At the r2SCAN level, Co2AgAl3 (P4/mmm) shows an energy above hull (E_hull) of 36 meV per atom, an atomization energy per atom of 4.21 eV per atom, a DOS at the Fermi level of 0.28 per eV per atom, a band value of the electronic specific heat coefficient of 4.02 mJ/(mol K²) and a calculated density of 6.53 g/cm3. According to r2SCAN+U, CuMnAm2O6 (P21/c) has an energy above hull (E_hull) of 88 meV per atom, a DOS at the Fermi level of 0.30 per eV per atom, a band value of the electronic specific heat coefficient of 7.2 mJ/(mol K²), a calculated density of 10.1 g/cm3 and a ΔHf (incl. SOC) of -2.464 eV per atom. At the r2SCAN level, TiTa2Ir (#131) shows an energy above hull (E_hull) of 1 meV per atom, an atomization energy per atom of 7.51 eV per atom, a DOS at the Fermi level of 0.56 per eV per atom, a band value of the electronic specific heat coefficient of 5.32 mJ/(mol K²), a calculated density of 15.09 g/cm3 and a ΔHf (incl. SOC) of -0.597 eV per atom. At the r2SCAN level, UPtSn (F-43m) shows an energy above hull (E_hull) of 0.0 meV per atom, an atomization energy per atom of 5.57 eV per atom, a DOS at the Fermi level of 0.31 per eV per atom, a band value of the electronic specific heat coefficient of 2.22 mJ/(mol K²), a calculated density of 12.38 g/cm3 and a ΔHf (incl. SOC) of -0.789 eV per atom. In experiments on UPtSn (F-43m), the Sommerfeld coefficient is 10.89 mJ/(mol K²) (MgAgAs type).